Calculated properties

| formula | symmetry | functional | total spin moment per formula unit [μB] |
|---|---|---|---|
| Zr<sub>3</sub>LaN<sub>5</sub> | C2/m | r2SCAN | 0.00 |